Q: What does r2SCAN meta-GGA give for orthorhombic AlAu4La (space group #65)?
A: The maximum ρλ over the transport axes is 16.8 ×10⁻¹⁶ Ω m².

Task: estimate the r2SCAN meta-GGA result for orthorhombic Ag5Al4Ba2Ga (space group #38).
Answer: maximum ρλ over the transport axes 31.7 ×10⁻¹⁶ Ω m²

Task: estimate the r2SCAN meta-GGA result for tetragonal AlInPd2 (space group #123).
Answer: maximum ρλ over the transport axes 12.0 ×10⁻¹⁶ Ω m²

Task: estimate the r2SCAN meta-GGA result for tetragonal Ag3Au4Ba2In (space group #115).
Answer: maximum ρλ over the transport axes 44.8 ×10⁻¹⁶ Ω m²

Task: estimate the r2SCAN meta-GGA result for tetragonal Pd3Ti2Zr (space group #123).
Answer: maximum ρλ over the transport axes 9.68 ×10⁻¹⁶ Ω m²

Task: estimate the r2SCAN meta-GGA result for rhombohedral NS3Se4Y8 (space group #166).
Answer: maximum ρλ over the transport axes 39.7 ×10⁻¹⁶ Ω m²

Q: What does r2SCAN meta-GGA give for hexagonal Ag2SrZn3 (space group #191)?
A: The maximum ρλ over the transport axes is 12.0 ×10⁻¹⁶ Ω m².

Q: What does r2SCAN meta-GGA give for orthorhombic AsS2Y3 (space group #71)?
A: The maximum ρλ over the transport axes is 14.6 ×10⁻¹⁶ Ω m².

Task: estimate the r2SCAN meta-GGA result for Cs3Au3Ga (space group C2/m).
Answer: maximum ρλ over the transport axes 127 ×10⁻¹⁶ Ω m²

Q: What does r2SCAN meta-GGA give for tetragonal BaPt6Sb4 (space group #121)?
A: The maximum ρλ over the transport axes is 25.4 ×10⁻¹⁶ Ω m².

Task: estimate the r2SCAN meta-GGA result for orthorhombic GaGe2Mg6 (space group #71).
Answer: maximum ρλ over the transport axes 31.7 ×10⁻¹⁶ Ω m²

Task: estimate the r2SCAN meta-GGA result for orthorhombic Ag3PdSr4 (space group #25).
Answer: maximum ρλ over the transport axes 32.9 ×10⁻¹⁶ Ω m²

Q: What does r2SCAN+U give for triclinic Cu2O24P6SbV3 (space group #1)?
A: The maximum ρλ over the transport axes is 594 ×10⁻¹⁶ Ω m² and the spin polarization of the current is 100 %.

Task: estimate the r2SCAN meta-GGA result for LaAu3Al3 (space group Pmmn).
Answer: maximum ρλ over the transport axes 22.2 ×10⁻¹⁶ Ω m²

Task: estimate the r2SCAN meta-GGA result for CaScMg2 (space group P4/mmm).
Answer: maximum ρλ over the transport axes 17.9 ×10⁻¹⁶ Ω m² and spin polarization of the current -17 %

Task: estimate the r2SCAN meta-GGA result for tetragonal GeNi15Si4 (space group #123).
Answer: maximum ρλ over the transport axes 38.0 ×10⁻¹⁶ Ω m² and spin polarization of the current 0.0 %